DFT-r2SCAN gives Ca$_3$Ce$_2$TiAs$_6$ (space group C2/m, monoclinic) an electron effective mass for density of states calculations of 2.2 mₑ, a conduction-band effective DOS at 300 K of 8.2e+19 per cm³, an energy distance from the lowest conduction band to the next of 0.03 eV, an effective mass of holes of 0.93 mₑ, a m$_h$* (DOS) of 1.5 mₑ and an effective density of states in the valence band at 300 K of 4.6e+19 per cm³.
HSEsol predicts that Nb$_2$Pt (space group P4/nmm, tetragonal) has a lowest Γ-point phonon frequency excluding acoustic modes (imaginary reported as negative) of 73.13 cm-1.
AM05 gives As substituting for N in pyrite-type PdN2 (space group Pa-3) (1 in 32) a calculated gap between the highest occupied and lowest unoccupied levels of 0.000 eV.
r2SCAN+rVV10 gives RbGdTeSe (space group R3m, rhombohedral) a hole effective mass in the ab plane of 0.51 mₑ and an effective hole mass along the crystallographic c axis of 3.9 mₑ.
vdW-DF3-opt1 predicts that Ta$_7$Ir$_6$ (space group R$\bar{3}$m, rhombohedral) (remark: doubtful: it includes the strain energy of another functional's geometry) has a formation energy per atom of -0.51 eV/atom.
DFT-r2SCAN predicts that BiSAt (space group P2$_1$/m, monoclinic) (remark: without LO-TO splitting) has a highest-frequency Γ mode without LO–TO splitting of 250 cm-1.
r2SCAN+rVV10 and r2SCAN gives La$_5$GaSe$_8$ (space group I$\bar{4}$, tetragonal) an electron Fröhlich parameter α$_e$ of 1.69, an electron polaron binding energy of 35 meV, an electron polaron effective mass of 0.94 mₑ, a valence-band Fröhlich constant of 1.75, a hole-polaron binding energy E$_b$ of 37 meV and a hole polaron effective mass of 0.98 mₑ.
r2SCAN+U gives Na2NiNpO6 (space group I4/mmm) a Ni–O nearest-neighbor distance of 1.87 Å, a Np–O nearest-neighbor distance of 1.93 Å and a Na–O nearest-neighbor distance of 2.75 Å.
DFT-r2SCAN gives Cd$_2$SiO$_4$ (space group Fddd, orthorhombic) an average on-site force constant of Cd of 141 N/m, an average on-site force constant of Si of 689 N/m and an average on-site force constant of O of 262 N/m.
DFT-r2SCAN predicts that rhombohedral strontium calcium indium oxide (SrCaIn4O8) (space group R3m, rhombohedral) has an E above hull of 104 meV atom⁻¹, an energy of cohesion of 4.73 eV/atom and a volumetric mass density of 5.78 g/cm^3.
DFT-r2SCAN predicts that La2Ni12P7 (space group P-6) has an unscreened Drude ħω_p of 2.07 eV, a minimum principal-axis bare plasma energy ħω_p,min of 1.38 eV, an energy of the lowest-lying plasmon of 18.06 eV, a localised surface plasmon Q factor (−ε$_1$/ε$_2$) for 633 nm light of 0.07, a total solar absorptance of an opaque surface of 46 % and a daylight transmission at 10 nm thickness of 35 %.
r2SCAN+U shifted to the HSE06 gap predicts that CrV$_2$O$_7$ (space group Pa$\bar{3}$, cubic) has a linear absorption coefficient (direct transitions, 589 nm) of 44 per μm and an ideal solar cell efficiency for a 0.5 μm thick absorber with direct absorption only of 21.8 %.